{"formula": "orthorhombic Ca4(CN2)N2", "sg": "Pnma, no. 62", "case": "at T = 300 K", "xc": "r2SCAN", "median group velocity of heat-carrying phonons along the direction of lowest thermal conductivity [km s⁻¹]": 2.4}
{"formula": "rhombohedral Mn2FeCr3O8", "sg": "R-3m, no. 166", "xc": "r2SCAN+U", "calculated smallest valence-to-conduction band separation at the same k-point [eV]": 2.14}
{"formula": "Y2Pd2Cu3", "sg": "C2/m", "xc": "r2SCAN", "electric field gradient Vzz at Y [×10²¹ V/m²]": -4.87, "EFG asymmetry parameter η at the Y site": 0.98, "electric field gradient Vzz at Pd [×10²¹ V/m²]": 11.6, "EFG asymmetry parameter η at the Pd site": 0.13, "magnitude of e²qQ/h at the Pd site [MHz]": 184, "highest pure quadrupole resonance frequency of palladium [MHz]": 55.2}
{"formula": "triclinic Rb2Ni(H2P2O7)2·2H2O", "sg": "P-1, no. 2", "case": "at T = 300 K", "xc": "r2SCAN+U", "v_median of heat-carrying phonons [km s⁻¹]": 2.1}
{"formula": "a-As–Sb–Te–Se (27 at.% As, 12 at.% Sb, 9.8 at.% Te and 51.2 at.% Se)", "xc": "r2SCAN+D3", "remark": "a learned potential made the glass", "formation energy [eV per atom]": -0.052}
{"formula": "triclinic silver lead pyrophosphate", "sg": "P-1, no. 2", "xc": "r2SCAN", "elastic stiffness constant C45 [GPa]": 3.5, "elastic stiffness constant C46 [GPa]": 5.2, "elastic stiffness constant C56 [GPa]": 5.5}
{"formula": "imiterite (Ag2HgS2)", "sg": "P21/c", "xc": "r2SCAN", "electric field gradient Vzz at Ag [×10²¹ V/m²]": 13.4, "EFG asymmetry parameter η at the Ag site": 0.87, "electric field gradient Vzz at S [×10²¹ V/m²]": 9.30, "EFG asymmetry parameter η at the S site": 0.27, "magnitude of e²qQ/h at the S site [MHz]": 15.6, "highest pure quadrupole resonance frequency of sulfur [MHz]": 7.90}
{"formula": "tetragonal Y3Pd5Cu2", "sg": "P4/mbm, no. 127", "xc": "r2SCAN", "E_f [eV per atom]": -0.71}
{"formula": "PdS", "sg": "P42/mmc", "xc": "r2SCAN", "elastic stiffness constant C44 [GPa]": 12.95, "frequency of the highest optical mode at Γ in the computed cell [cm^-1]": 413.0, "VRH Poisson's ratio": 0.409, "longitudinal sound speed in the polycrystalline material [km s⁻¹]": 4.788, "shear sound speed (polycrystalline) [km s⁻¹]": 1.880, "θD^el [K]": 238.4}
{"formula": "monoclinic Mn3Pt7", "sg": "C2/m, no. 12", "case": "(310) face", "xc": "r2SCAN", "work function [eV]": 4.82}
{"formula": "Ca12AgZn6", "sg": "Im-3", "xc": "r2SCAN", "electric field gradient Vzz at Ag [×10²¹ V/m²]": 0.00}
{"formula": "monoclinic Zr2B", "sg": "C2/m, no. 12", "xc": "r2SCAN", "Zr 4d contribution to N(EF) in states per eV per Zr atom": 0.46, "B 2p contribution to N(EF) in states per eV per B atom": 0.11}